First-principles data

PBEsol, harmonic run on Sr4As2O (I4/mmm), element: Sr finished: wavenumber of the softest Γ-point optical mode from DFT-PBEsol (negative when imaginary) = 29 cm⁻¹, PBEsol maximum zone-center phonon frequency without the nonanalytic term = 353 cm⁻¹, lowest phonon frequency at cell-doubling q-points (PBEsol, negative if imaginary) = -28 cm⁻¹, PBEsol minimum phonon frequency ω_min (negative if imaginary, otherwise set to 0) = -28 cm⁻¹, highest phonon frequency calculated with PBEsol = 447 cm⁻¹
PBEsol, harmonic run on Ba₃AsI₃ perovskite, element: Ba finished: wavenumber of the softest Γ-point optical mode from DFT-PBEsol (negative when imaginary) = -14 cm⁻¹, PBEsol maximum zone-center phonon frequency without the nonanalytic term = 115 cm⁻¹, lowest phonon frequency at cell-doubling q-points (PBEsol, negative if imaginary) = -17 cm⁻¹, PBEsol minimum phonon frequency ω_min (negative if imaginary, otherwise set to 0) = -17 cm⁻¹, highest phonon frequency calculated with PBEsol = 140 cm⁻¹